DFT results

1. Mg3Au [P-3c1], (10-11) surface, ending in Mg over Au: r2SCAN vacuum work function 3.6 eV
2. C20H20I2N8 [P-1]: r2SCAN+rVV10 electron effective mass at 15° from the a axis 18 m0, electron effective mass at 15° from the normal to the ac plane 47 m0
3. rock-salt YAs: r2SCAN with the coupling to phonons Sommerfeld coefficient γ (r2SCAN, SOC-corrected where applicable) 0.39 mJ/(mol K²)
4. tetragonal PbTiO3: DD-r2SCANH with spin-orbit coupling theoretical E_gap 3.4 eV
5. tetragonal I6 Ta1 V1 [P42/m, no. 84]: r2SCAN+U+rVV10 volume 38 A^3/atom
6. monoclinic Cs1 I4 K1 Rb2 [P2/m, no. 10]: r2SCAN+rVV10 volume 49 A^3/atom
7. monoclinic Ga2 O8 V3 [C2/c, no. 15]: r2SCAN+U lattice vibrational free energy at 50 K 74 meV/atom, lattice vibrational free energy at 100 K 73 meV/atom, lattice vibrational free energy at 200 K 66 meV/atom, lattice vibrational free energy at 298 K 53 meV/atom, lattice vibrational free energy at 600 K -22 meV/atom, lattice vibrational free energy at 1000 K -177 meV/atom
8. (110) L12 LaPd3 surface [Pm-3m, no. 221], outermost layer 2 Pd, subsurface LaPd: r2SCAN vacuum work function 4.2 eV
9. orthorhombic Cr2 Ho1 O8 Y1 [F222, no. 22]: r2SCAN+U electron effective mass for density of states calculations 5.9 m0, effective density of states in the conduction band at 300 K 3.6e+20 cm^-3, energy separation to the next conduction band of the same spin 0.25 eV, spin splitting between the conduction band edges 0.65 eV, hole effective mass 5.5 m0, hole density-of-states effective mass 7.7 m0
10. tetragonal Cr5 Mn1 Si2 [P-4m2, no. 115]: r2SCAN chromium 3d density of states at the Fermi energy per eV per chromium atom 0.74, manganese 3d density of states at the Fermi energy per eV per manganese atom 0.82, silicon 3p density of states at the Fermi energy per eV per silicon atom 0.11
11. tetragonal Cu4 Ni5 [I4/mmm, no. 139]: r2SCAN (remark: metallic, and in good metals electrons carry most of the heat) Pugh's ductility index (B/G) 2.52, longitudinal sound velocity 5.64 km s⁻¹, shear sound velocity 2.87 km s⁻¹, mean sound velocity vm 3.22 km s⁻¹, θ_Debye 433 K, minimum lattice thermal conductivity κ_min 1.3 W m-1 K-1
12. (10-11) trigonal Mo2 Ti1 surface [P-3m1, no. 164], 8.9 Å film: r2SCAN mean NN distance 2.605 Å, extent of the slab's atomic coordinates along the surface normal 7.607 Å, separation of the closest pair of atoms 2.477 Å
13. trigonal Mg1 Mn6 Nb4 O18 [P3, no. 143]: r2SCAN+U paramagnetic Curie temperature θp -123 K
14. rhombohedral Hf1 O3 Sn1 [R3m, no. 160], started as R3c: MACE-MPA-0 (machine-learned potential) volume 15 A^3/atom
15. D019 TiCo3: r2SCAN imaginary part of the interband dielectric function at 0.5 eV 54, imaginary part of the interband dielectric function at 0.75 eV 33, imaginary part of the interband dielectric function at 1 eV 26, imaginary part of the interband dielectric function at 1.25 eV 32, imaginary part of the interband dielectric function at 1.5 eV 29, imaginary part of the interband dielectric function at 2 eV 37
16. (131) monoclinic Sb5 Sc6 Se1 surface [C2/m, no. 12], outermost layer Sb5 Sc6 Se1, subsurface Sb5 Sc6 Se1: r2SCAN shift of the outer Sc atoms toward the vacuum, relative to the slab midplane -0.18 Å, shift of the outer Sb atoms toward the vacuum, relative to the slab midplane 0.18 Å, shift of the outer Se atoms toward the vacuum, relative to the slab midplane -0.05 Å
17. triclinic Ag4 Cu1 F7 [P-1, no. 2]: r2SCAN+U average net Bader charge per Ag atom 0.90 e, average net Bader charge per Cu atom 1.42 e, average net Bader charge per F atom -0.71 e
18. monoclinic C3 La2 N6 [C2/m, no. 12]: HSE06 theoretical minimum vertical gap between the valence and conduction bands 3.85 eV, mass per unit volume 4.01 g/cm³, energy relative to the most stable decomposition products -297 meV/atom
19. hexagonal P1 Rb3 [P63/mmc, no. 194]: r2SCAN+rVV10 electron effective mass for density of states calculations 0.17 m0, effective density of states in the conduction band at 300 K 1.7e+18 cm^-3, splitting between the lowest and second-lowest conduction bands 2.12 eV, hole effective mass 2.5 m0, hole density-of-states effective mass 5.1 m0, NV (300 K) 2.9e+20 cm^-3
20. monoclinic K4 O4 Pt1 [C2/m, no. 12]: r2SCAN average spin moment ms per Pt site including the moments it induces 2 Bohr magnetons
21. orthorhombic Bi2 O1 Se2 [Cmc21, no. 36], at 300 K: r2SCAN+rVV10 median mean free path of heat-carrying phonons 13 nm, median heat-carrier speed 1.5 km s⁻¹, median lifetime of heat-carrying phonons 8.2 ps
22. Zn2PdO4 [P4122], (100) surface: r2SCAN surface energy σ 1.6 J/m2
23. MgPdPt14 [P4/mmm]: r2SCAN theoretical SOC-corrected band gap 0.00 eV
24. rhombohedral Ba2 S1 Se1 [R-3m, no. 166], N_S defect: r2SCAN+rVV10 with HSE06 band edges number of unpaired electrons (q = +2) 1, number of unpaired electrons (q = +1) 0.00, number of unpaired electrons (q = 0) 1, number of unpaired electrons (q = -1) 0.00